Simulation summary

When the PbGeO3/LaAlO3 heterojunction, pseudomorphic on PbGeO3(001) is calculated with a dielectric-dependent hybrid+SOC, the hole barrier from the first layer into the second is 0.797 eV, the theoretical first layer's gap is 0.824 eV and the theoretical second layer's gap is 5.520 eV.